Simulation summary

When monoclinic Mo2Nb2Ti5 (space group C2/m, no. 12) is calculated with DFT-r2SCAN, the ε″ (interband, 3 eV) is 19 and the ε″ (interband, 5 eV) is 12.
We ran r²SCAN+rVV10 on monoclinic GeTeSe (space group C2/m, no. 12) and found that its ε″ (interband, 3 eV) is 8.1 and its ε″ (interband, 5 eV) is 9.1.
We ran DFT-r2SCAN on tetragonal OsSmSi3 (space group I4mm, no. 107) and found that its ε″ (interband, 3 eV) is 15 and its ε″ (interband, 5 eV) is 10.
We ran DFT-r2SCAN on trigonal Sn2Al2Sr (space group P-3m1, no. 164) and found that its ε″ (interband, 0.5 eV) is 6.4, its ε″ (interband, 0.75 eV) is 2.2, its ε″ (interband, 1 eV) is 1.5, its ε″ (interband, 1.25 eV) is 4.0, its ε″ (interband, 1.5 eV) is 6.0 and its ε″ (interband, 2 eV) is 16.
When tetragonal Mg5Sr2As3N2 (space group I4/mmm, no. 139) is calculated with DFT-r2SCAN, the ε″ (interband, 0.5 eV) is 18, the ε″ (interband, 0.75 eV) is 9.5, the ε″ (interband, 1 eV) is 5.4, the ε″ (interband, 1.25 eV) is 2.8, the ε″ (interband, 1.5 eV) is 1.7 and the ε″ (interband, 2 eV) is 0.93.
When Pt5As (space group C2/m) is calculated with DFT-r2SCAN, the ε″ (interband, 0.5 eV) is 114, the ε″ (interband, 0.75 eV) is 71, the ε″ (interband, 1 eV) is 59, the ε″ (interband, 1.25 eV) is 44, the ε″ (interband, 1.5 eV) is 34 and the ε″ (interband, 2 eV) is 24.
When orthorhombic In2AuSr (space group Cmcm, no. 63) is calculated with DFT-r2SCAN, the ε″ (interband, 0.5 eV) is 34, the ε″ (interband, 0.75 eV) is 46, the ε″ (interband, 1 eV) is 34, the ε″ (interband, 1.25 eV) is 27, the ε″ (interband, 1.5 eV) is 23 and the ε″ (interband, 2 eV) is 19.
When tetragonal AlGa3Au4Sr2 (space group P-4m2, no. 115) is calculated with DFT-r2SCAN, the ε″ (interband, 3 eV) is 6.2 and the ε″ (interband, 5 eV) is 5.9.